First-principles data

We ran r²SCAN+rVV10 on NaCl-type tin(II) selenide and found that its magnetic moment is 0.00 μB/formula unit.

When B1 cesium hydride is calculated with r²SCAN, the magnetic moment is 0.00 μB/formula unit.